With DFT-r2SCAN, we obtain for W₀.₅₉Mo₀.₃₁B₀.₁ glass (remark: a learned potential made the glass) a mass per unit volume of 15.101 g/cm3, a mean coordination number of 12.5, an avg. bond length of 2.818 Å and a formation energy of 0.299 eV atom⁻¹.

With DFT-HSE06, we obtain for HfNb₅ in Cmmm, #65 a calculated E_g of 0.00 eV.

Calculations on O₁₂Si₅Tl₄ in C2/c, #15 with DFT-r2SCAN yield an electron mass parallel to the b-axis of 0.66 m_e, an electron effective mass along a of 0.90 m_e and a m_e* (⊥ ab) of 9.8 m_e.

Calculations on AuSb₂U in P4/nmm, #129 with DFT-r2SCAN yield a heat of formation of -0.49 eV atom⁻¹.

With DFT-r2SCAN, we obtain for cesium bromate in R3m, #160 (remark: signs depend on the cell's orientation) a purely electronic Pockels coefficient r33 of -0.87 pm/V, a purely electronic Pockels coefficient r51 of -0.40 pm/V, a purely electronic Pockels coefficient r13 of -0.35 pm/V and a purely electronic Pockels coefficient r22 of 0.05 pm/V.

With r2SCAN+rVV10, we obtain for amorphous Zr₀.₅₈Si₀.₄₂O₂ (remark: a learned potential made the glass) a mass per unit volume of 4.140 g/cm3, an E-modulus of 104.613 GPa, an avg. CN of cations of 5.355, an avg. bond length of 1.975 Å and a formation energy of -3.334 eV atom⁻¹.

With r2SCAN+rVV10, we obtain for Cl₃IPdTl₂ in Amm2, #38 a DOS-weighted average of E − E_VBM over occupied I 5p states of -1.79 eV, a chlorine 3p occupation number per atom of 5.4 and a DOS-weighted average of E − E_VBM over occupied Cl 3p states of -3.07 eV.

Calculations on V_{O} in GdFeO3-type BiO₃Rh (8d site (0.19, 0.54, 0.67)) with r2SCAN with HSE06 band edges yield a ZPL for capture of a valence-band hole (initial charge state -1) of 1.03 eV, a reorganisation energy λ for hole capture by a centre of charge -1 of 0.21 eV, a mean phonon energy ħω for hole capture at q = -1 of 31 meV, a lower bound to the Huang-Rhys S factor for hole capture at a centre in charge state -1 of 6.6, a ΔE_b (classical, nonradiative hole capture, q = -1) of 0.82 eV and an E_em (radiative h⁺ capture, initial charge -1) of 0.82 eV.

Calculations on Pm-3m ScAl3(100) on I41/amd HfSiO4(110) with r2SCAN+rVV10 yield a shortest nearest-neighbor distance across the interface of 1.83 Å and an interface dipole (ID) of 0.340 eV.

Calculations on CaGeO₄Zn in Cmcm, #63 with DFT-r2SCAN yield a ratio of bulk to shear moduli (K/G) of 2.94, a longitudinal acoustic velocity of 6.24 km s⁻¹, a speed of sound (transverse waves) of 3.02 km s⁻¹, a mean sound speed of 3.39 km s⁻¹, a Θ_D of 432 K and a minimal lattice thermal conductivity (k_min) of 1.2 W/m-K.

Calculations on BeFeGe₂O₆ in C2/c, #15 with r2SCAN+U yield a shortest Be–O bond length of 1.62 Å, a shortest Ge–O bond length of 1.72 Å and a shortest Fe–O bond length of 2.07 Å.

With r2SCAN+U+rVV10, we obtain for CuMn5Br12 in C2/m an electron mass parallel to the b-axis of 29 m_e and an electron m* at 11° relative to the a axis of 30 m_e.

With r2SCAN+U, we obtain for Cs₃I₆U in P4₂/m, #84 a shortest U–I bond length of 3.14 Å and a shortest Cs–I bond length of 3.86 Å.

With r2SCAN with hybrid band edges, we obtain for Si₀.₈Lu₀.₂O₁.₉ on a gallium nitride substrate (remark: a learned potential made the glass; this method failed a lab check: barrier for electrons) a conduction band offset (insulator relative to the semiconductor) of 3.36 eV.

With DSH, we obtain for cubic CaSiO3 perovskite in Pm-3m (-1% uniaxial strain along [001]) a calculated lowest direct bandgap of 8.426 eV.

With PBEsol+DMFT, we obtain for Mo4NiGaS8 in F-43m a highest long-lived on-site d-electron moment in the paramagnetic (PM) phase of 0.170 μB, a largest instantaneous d-shell magnetic moment of 1.702 μB and an effective mass enhancement of 1.207.

Calculations on HI₃Sc₂ in C2/m, #12 with r2SCAN+rVV10 yield a density of states at the Fermi energy including spin-orbit interaction of 0.21 per eV per atom.

Calculations on Cu2Al in Cmcm with DFT-r2SCAN yield a PDOS(E_F) of copper 3d orbitals per eV per atom of Cu of 0.071 and a PDOS(E_F) of aluminum 3p orbitals per eV per atom of Al of 0.30.

Calculations on oP10-chromium tetraboride with DFT-r2SCAN yield a Drude plasma frequency in the a direction of 2.8 eV, a b-axis plasma energy of 2.2 eV and a Drude plasma energy ħω_p in the c direction of 1.2 eV.

With r2SCAN+rVV10, we obtain for KNiPS₄ in P4₂/mnm, #136 (remark: without LO-TO splitting) a highest phonon wavenumber at q = 0 (without LO–TO splitting) of 619 cm⁻¹.

With DFT-r2SCAN, we obtain for Al₃Zn₇ in C2/m, #12 an Im ε_inter at ħω = 3 eV of 11 and an Im ε_inter at ħω = 5 eV of 1.4.

Calculations on Ba3Ni2Zn in Pnma with DFT-r2SCAN yield a DOS at the Fermi level of 0.57 per eV per atom.

With DFT-HSE06, we obtain for C₁₈H₂₄CuN₂O₁₆S₂ in P-1, #2 a calculated E_g^dir of 4.22 eV.

With r2SCAN+rVV10, we obtain for Bi₃Cs₃S₈Sn in R-3m, #166 a DOS-weighted average of E − E_VBM over occupied Sn 5s states of -7.63 eV, a tin 5p occupation number per atom of 2.0, a sulfur 3p occupation number per atom of 4.8 and a DOS-weighted average of E − E_VBM over occupied S 3p states of -1.87 eV.